DFT results

GaBiO3 (C2/m)
functional: MACE-MPA-0 (machine-learned potential)
cell volume (Z = 4): 299.2 Å³
volume per atom: 14.96 Å³

orthorhombic nickel germanide
functional: PBEsol
cell volume (8 atoms): 104.9 Å³